Computed values

At the M06-HF level, MgZn₂Te₃ (P3m1, No. 156) shows a calculated minimum direct band gap of 7.369 eV.

At the HSE06 with spin–orbit coupling level, electron transport in BaSrHfSnO₆ (F4̄3m, No. 216) shows a peak thermoelectric power factor per relaxation time at 300 K of 2.5 ×10¹⁰ W/(m K² s), a peak thermoelectric power factor per relaxation time at 600 K of 10 ×10¹⁰ W/(m K² s) and a peak thermoelectric power factor per relaxation time at 900 K of 25 ×10¹⁰ W/(m K² s).

At the Boltzmann transport at a constant relaxation time (r2SCAN's bands fitted to HSE06's, with spin-orbit coupling) level, TiMoTeSeS₂ (P3̄m1, No. 164) (temperature: 300, bands: hse06, doping: 20) shows a constant-relaxation-time thermoelectric power for 10²⁰ electrons/cm³ at 300 K of -170 uV/K, an n-type conductivity mass at 300 K and a doping level of 10²⁰ cm⁻³ of 0.78 mₑ, an n-type Fermi surface complexity factor N_v*K* at 10²⁰ cm⁻³ and 300 K of 3.3, a power factor S²σ at optimal electron doping at 300 K for a relaxation time of 10 fs of 11.2 μW/(cm K²), a doping-optimised n-type power factor along the most favourable axis at 300 K for a 10 fs scattering time of 16.9 μW/(cm K²) and an n-type power factor anisotropy at 300 K (best-axis peak over worst-axis value at the same doping) of 1000.

At the r2SCAN meta-GGA level, ordered Hf₀.₅Zr₀.₅O₂ (I4₁md, No. 109) (remark: signs depend on the cell's orientation) shows a Pockels tensor component r13 (electronic part) of 0.00 pm/V, a Pockels tensor component r51 (electronic part) of 0.00 pm/V and a Pockels tensor component r33 (electronic part) of -0.01 pm/V.

At the r2SCAN meta-GGA level, KSc(SeO3)2 (P63mc) shows a m_e* in the ab plane of 1.3 mₑ and a conduction-band effective mass along c of 18 mₑ.

At the r2SCAN+rVV10 level, KSbOSe (Cc, No. 9) shows an electron m* at 5° relative to the c axis of 0.38 mₑ, an electron effective mass along [010] of 0.62 mₑ and a m_n* at 5° to the bc-plane normal of 1.4 mₑ.

According to GW (G0W0@r2SCAN), CuAsP (P2₁/c, No. 14) has a quasiparticle renormalization factor Z at the VBM of 0.75 and a quasi-particle pole strength at the conduction band bottom of 0.76.

At the r2SCAN meta-GGA level, Ca₂AlVO₆ (P2₁/c, No. 14) shows an occupation n_3p per Al atom of 0.6, an aluminum 3p band centre (filled states only, valence band top at zero) of -4.07 eV, an occupation n_3d per V atom of 2.9, a vanadium 3d band centre (filled states only, valence band top at zero) of -3.81 eV, an occupation n_2p per O atom of 5.1 and an oxygen 2p band centre (filled states only, valence band top at zero) of -2.32 eV.

According to r2SCAN meta-GGA, Ti₆PtSb₂ (P6̄2m, No. 189) has an unscreened intraband plasma energy of 2.97 eV, a lowest unscreened intraband plasma energy over electric-field directions of 1.59 eV, a lowest plasmon frequency of 16.90 eV, a plasmonic FOM (−Re ε/Im ε) at 633 nm of 0.09, a solar absorptance of an opaque sample of 43 % and a visible light transmission (VLT) through a 10 nm film of 25 %.

According to r2SCAN meta-GGA, the Y₃Mg₃Ir₂Pd (101̄0) surface (P6̄2m, No. 189) (a half layer of YMgPd termination above Mg) has a surface energy per unit area of 1.28 J/m2.

At the HSE06 with spin–orbit coupling level, holes in the valence band of BaMgO₂ (P3₁21, No. 152) (remark: The holes are so heavy that they may hop rather than move in bands, which the calculation assumes) shows a Seebeck coefficient S at T = 300 K and doping concentration 1e+18 cm⁻³ of 773 uV/K, a Seebeck coefficient S at T = 300 K and doping concentration 1e+19 cm⁻³ of 575 uV/K, a Seebeck coefficient S at T = 300 K and doping concentration 1e+20 cm⁻³ of 377 uV/K and a Seebeck coefficient S at T = 300 K and doping concentration 1e+21 cm⁻³ of 180 uV/K.

According to r2SCAN+rVV10, against HSE06's band edges, a Co-for-Si substitution (Co(Si)) in Ag₂MgSiTe₄ (I4̄2m, No. 121) has a defect donor level below the conduction band edge of 1.25 eV, an E_A − E_V of 0.49 eV, a depth ΔE of the deepest defect level from the closer of E_c and E_v of 0.49 eV, a defect-related photoluminescence (PL) peak energy of 0.87 eV and a classical capture barrier of 2.86 eV.

At the r2SCAN meta-GGA level, La2Cu4ZnSn (P-3m1) shows an unscreened intraband plasma energy of 3.93 eV, a lowest unscreened intraband plasma energy over electric-field directions of 2.67 eV, a lowest plasmon frequency of 12.42 eV, a plasmonic FOM (−Re ε/Im ε) at 633 nm of 0.28, a solar absorptance of an opaque sample of 41 % and a visible light transmission (VLT) through a 10 nm film of 34 %.

At the HSE06 with spin–orbit coupling level, holes in the valence band of Mg₂ZnO₃ (Cmc2₁, No. 36) shows a Seebeck coefficient S at T = 900 K and doping concentration 1e+18 cm⁻³ of 864 uV/K, a Seebeck coefficient S at T = 900 K and doping concentration 1e+19 cm⁻³ of 666 uV/K, a Seebeck coefficient S at T = 900 K and doping concentration 1e+20 cm⁻³ of 469 uV/K and a Seebeck coefficient S at T = 900 K and doping concentration 1e+21 cm⁻³ of 278 uV/K.

According to r2SCAN meta-GGA, Mo3B2 (P4/mbm) has a (1/ρ)(dρ/dT) at 300 K of 0.41 % per K, a ρ(77 K) of 2.1 μΩ·cm, a resistivity of a 8 nm nanowire along the most favorable of the three axes at 300 K of 29 μΩ·cm, an electronic mean free path λ at T = 300 K weighted by contribution to the current of 4.6 nm, a τ_Drude (300 K) of 6.8 fs and an electronic thermal conductivity from the Wiedemann–Franz law at 300 K of 34 W m-1 K-1.

According to r2SCAN shifted to the HSE06 gap, Zn₂TiF₈ (C2/m, No. 12) has a zero-frequency electronic refractive index of 1.59, a high-frequency dielectric constant ε_∞ of 2.52, a RI at 589 nm of 1.61, a Δn(λ → ∞) of 0.036, a Δn(589 nm) of 0.039 and a constringence of 50.